First-principles data

## ScFe6Si6 (space group P6/mmm, No. 191)
DFT-PBEsol results
volume of the conventional unit cell: 154.6 Å³
number of formula units Z: 1

## Al4Se3S (space group P-6m2, No. 187)
PET-MAD-S 1.6+D3(BJ) (machine-learned potential) results
conventional cell volume: 385.1 Å³
number of formula units Z: 2

## FeCo3 (space group C2/c)
MACE-MPA-0 (machine-learned potential) results
unit cell volume (16 atoms): 179.9 Å³
volume per atom: 11.24 Å³

## Y2GaP (space group C2/m)
DFT-HSE06 results
conventional cell volume: 195.4 Å³
number of atoms in the cell: 8
volume per atom: 24.43 Å³

## ordered Mo0.25W0.75 (space group Immm, No. 71)
EAM (force field) results
conventional cell volume: 127.1 Å³
number of atoms in the cell: 8
volume per atom: 15.88 Å³

## TiCl4 (space group P2/c)
PET-OMat-S+D3(BJ) (machine-learned potential) results
volume of the unit cell (10 atoms): 248.8 Å³

## CsLiPtF6 (space group P312, No. 149)
DFT-PBEsol results
unit cell volume (Z = 1): 160.3 Å³

## tungsten(VI) sulfide (space group P4/nmm, No. 129)
DFT (LDA) results
volume of the unit cell: 216.4 Å³
number of formula units Z: 2